Calculated properties

1. C1 Ge4 Hf1 Si4 (space group R3m, rhombohedral): AM05 cell volume V (hexagonal axes) 571.5 Å³, number of formula units Z 3, volume per atom 19.05 Å³